DFT results

| compound | symmetry | method | result |
|---|---|---|---|
| tetragonal Cs3CoBr5 | I4/mcm | PBE | volume of the conventional unit cell (Z = 4) 1497 Å³ |
| TlGa3Al4I16 | P2 | r2SCAN | volume of the conventional unit cell (Z = 1) 1014 Å³ |
| orthorhombic Sr3Rh3As2 | Pnma | r2SCAN | volume of the unit cell (32 atoms) 723.5 Å³ |
| cubic MoCu | Pm-3m | PET-OMAD-S (machine-learned potential) | cell volume V 26.86 Å³; number of atoms in the cell 2 |
| VCo3 | P63/mmc | AM05 | conventional cell volume (24 atoms) 249.6 Å³ |
| orthorhombic Fe3Rh3Ge2 | Pmmm | r2SCAN | volume of the unit cell 106.1 Å³; number of formula units Z 1; volume per atom 13.26 Å³ |
| GaScAl2N4 | I-4m2 | optB88-vdW | conventional cell volume 156.3 Å³; number of formula units Z 2 |
| tetragonal TaNbRe4Mo2 | P-4m2 | PET-OMat-S (machine-learned potential) | unit cell volume 127.3 Å³; number of formula units Z 1 |
| tetragonal Mn2NbGe | I4/mmm | r2SCAN | unit cell volume 121.9 Å³; number of atoms in the cell 8 |
| NbMoCSi | R3m | PET-MAD-S 1.6 (machine-learned potential) | cell volume (hexagonal axes, Z = 3) 162.0 Å³ |
| cubic Mg3TiH8 | Pm-3m | r2SCAN | unit cell volume 99.60 Å³; number of atoms in the cell 12; volume per atom 8.300 Å³ |
| cubic NiTe2 | Pa-3 | WC | volume of the unit cell (12 atoms) 257.6 Å³; volume per atom 21.46 Å³ |
| tetragonal Al2PN | P-4m2 | PBE | conventional cell volume (Z = 1) 60.21 Å³ |
| orthorhombic MgHg2ZnSe4 | Ama2 | PBEsol | cell volume V 848.0 Å³; number of atoms in the cell 32; volume per atom 26.50 Å³ |
| orthorhombic CdZn4Be3Se8 | Cmm2 | r2SCAN | cell volume V (Z = 2) 678.7 Å³ |
| rhombohedral GeSi7 | R-3m | r2SCAN | volume of the conventional unit cell (hexagonal axes) 517.4 Å³; number of atoms in the cell 24 |
| orthorhombic AlSiCN | Pmc2_1 | r2SCAN | volume of the conventional unit cell 83.12 Å³; number of atoms in the cell 8; volume per atom 10.39 Å³ |
| orthorhombic Cu3TaSe2Te2 | Cmm2 | LDA | unit-cell volume 361.1 Å³; number of formula units Z 2; volume per atom 22.57 Å³ |
| hexagonal Ti3Si | P6_3/mmc | r2SCAN | volume of the conventional unit cell (Z = 2) 123.5 Å³ |
| trigonal SrInBi | P3m1 | r2SCAN | conventional cell volume (3 atoms) 105.7 Å³; volume per atom 35.25 Å³ |
| monoclinic Ca2MgSi2 | C2/m | r2SCAN | unit-cell volume 467.2 Å³; number of formula units Z 4; volume per atom 23.36 Å³ |
| monoclinic Na2AgF4 | P2_1/c | r2SCAN | unit cell volume (14 atoms) 188.2 Å³ |
| monoclinic MgNbVO2F8 | Cm | LDA | unit cell volume 363.2 Å³; number of atoms in the cell 26 |
| trigonal TaNb3In2C2 | P3m1 | r2SCAN+rVV10 | conventional cell volume 124.9 Å³; number of formula units Z 1; volume per atom 15.61 Å³ |